We ran WC on a neutral In monovacancy (site 2 of 2) in Ag15 In4 Sb1 (space group #123) (supercell of 40 atoms) and found that its D(E) averaged from about 0.4 eV below to about 0.4 eV above E_F is 0.297 states/eV per atom.
When Al2 Pt22 Rh3 (space group #42) (mid pair) is calculated with optPBE-vdW, the D(E) averaged from about 0.4 eV below to about 0.4 eV above E_F is 1.166 states/eV per atom.
When Cr3 Mn1 Se8 (space group #166) (-4.5% equibiaxial strain in (0001)) is calculated with rev-vdW-DF2+SOC, the D(E) averaged from about 0.4 eV below to about 0.4 eV above E_F is 0.629 states/eV per atom, the maximum spin magnetic moment on a single atom is 2.764 Bohr magnetons and the largest absolute orbital contribution to an atom's magnetic moment is 0.034 Bohr magnetons.
We ran DFT (r2SCAN) on Al1 Co1 Pt6 (space group #123) and found that its D(E) averaged from about 0.4 eV below to about 0.4 eV above E_F is 0.726 states/eV per atom and its maximum spin magnetic moment on a single atom is 2.373 Bohr magnetons.
We ran DFT (PBEsol) on Co1 Si1 Ta4 (space group #97) and found that its D(E) averaged from about 0.4 eV below to about 0.4 eV above E_F is 0.833 states/eV per atom.
When a Cd atom occupying an In lattice site (site 1 of 2) in Au12 Cr1 In3 (space group #123) (1 in every 6 substituted) is calculated with DFT (PBEsol), the D(E) averaged from about 0.4 eV below to about 0.4 eV above E_F is 0.377 states/eV per atom, the spin polarisation in the vicinity of the Fermi level is 0.12 %, the total spin moment m_s of the cell is 8.359 Bohr magnetons and the maximum spin magnetic moment on a single atom is 3.745 Bohr magnetons.
We ran MGGAC on a neutral Si antisite on the Sn site (next to 1 Si and 3 Sn) in ordered Sn0.5Ge0.25Si0.25 (space group #186) (supercell of 32 atoms) and found that its D(E) averaged from about 0.4 eV below to about 0.4 eV above E_F is 0.105 states/eV per atom.
We ran AM05 on Cr5B3 (space group I4/mcm) (at 6 GPa) and found that its D(E) averaged from about 0.4 eV below to about 0.4 eV above E_F is 0.799 states/eV per atom.
When Ag2 Sr3 (space group #148) is calculated with vdW-DF-C09, the D(E) averaged from about 0.4 eV below to about 0.4 eV above E_F is 0.684 states/eV per atom.
We ran v2-sregTM on Ca2 Cu1 N2 (space group #139) and found that its D(E) averaged from about 0.4 eV below to about 0.4 eV above E_F is 0.613 states/eV per atom.
When C7 Si9 (space group #156) is calculated with GFN1-xTB (tight binding) (remark: doubtful: the cell's symmetry or starting geometry may have kept it from a lower structure), the D(E) averaged from about 0.4 eV below to about 0.4 eV above E_F is 0.186 states/eV per atom.
We ran DFT (PBEsol) on a Br atom occupying an O lattice site (6-fold site) in Cu2 O3 Sr1 (space group #59) (1 in every 24 substituted) and found that its D(E) averaged from about 0.4 eV below to about 0.4 eV above E_F is 0.311 states/eV per atom.
We ran SOGGA11 on Pb1 Sn1 Ti6 (space group #38) and found that its D(E) averaged from about 0.4 eV below to about 0.4 eV above E_F is 1.216 states/eV per atom.
When Ge1 Nb3 O6 (space group #182) (+0.8% equibiaxial strain in (0001)) is calculated with MS2, the D(E) averaged from about 0.4 eV below to about 0.4 eV above E_F is 0.427 states/eV per atom.
When Co1 Fe9 Mn1 Pt1 (space group #99) is calculated with DFT (PBEsol), the D(E) averaged from about 0.4 eV below to about 0.4 eV above E_F is 1.016 states/eV per atom, the spin polarisation in the vicinity of the Fermi level is 4.78 % and the maximum spin magnetic moment on a single atom is 2.678 Bohr magnetons.
When MgNi6As4 (space group P-6m2) is calculated with DFT (r2SCAN), the D(E) averaged from about 0.4 eV below to about 0.4 eV above E_F is 0.529 states/eV per atom.
When a neutral Al antisite on the Ni site in Al4 Co1 Cu1 Ni2 (space group #166) (supercell of 32 atoms) is calculated with DFT (PBEsol), the D(E) averaged from about 0.4 eV below to about 0.4 eV above E_F is 0.383 states/eV per atom.
When a neutral Ti antisite on the Zn site in N2 Ti4 Zn1 (space group #63) (supercell of 42 atoms) is calculated with DFT (PBEsol), the D(E) averaged from about 0.4 eV below to about 0.4 eV above E_F is 0.519 states/eV per atom.
When Ba8LaYN10 (space group P4) is calculated with DFT (PBEsol), the D(E) averaged from about 0.4 eV below to about 0.4 eV above E_F is 1.008 states/eV per atom.
We ran TM on ordered TiMo0.5W0.5Co3Pt3 (space group #121) and found that its D(E) averaged from about 0.4 eV below to about 0.4 eV above E_F is 0.763 states/eV per atom, its spin polarisation in the vicinity of the Fermi level is -32.52 % and its maximum spin magnetic moment on a single atom is 1.645 Bohr magnetons.
When triiron boride (space group #62) is calculated with DFT (PBEsol), the D(E) averaged from about 0.4 eV below to about 0.4 eV above E_F is 1.014 states/eV per atom, the spin polarisation in the vicinity of the Fermi level is 9.79 % and the maximum spin magnetic moment on a single atom is 2.063 Bohr magnetons.
We ran DFT (r2SCAN) on a Cd atom occupying a Ga lattice site in Au2 Ga1 Mn1 (space group #225) (1 in every 8 substituted) and found that its D(E) averaged from about 0.4 eV below to about 0.4 eV above E_F is 0.345 states/eV per atom, its spin polarisation in the vicinity of the Fermi level is -22.69 %, its total spin moment m_s of the cell is 34.32 Bohr magnetons and its maximum spin magnetic moment on a single atom is 4.295 Bohr magnetons.
When Ir1 Mo1 O6 (space group #128) is calculated with DFT (PBEsol), the D(E) averaged from about 0.4 eV below to about 0.4 eV above E_F is 0.422 states/eV per atom.
When a Co atom occupying a Si lattice site in Hf3 Si2 (space group #127) (1 in every 12 substituted) is calculated with hybrid DFT (HSE06), the D(E) averaged from about 0.4 eV below to about 0.4 eV above E_F is 0.528 states/eV per atom.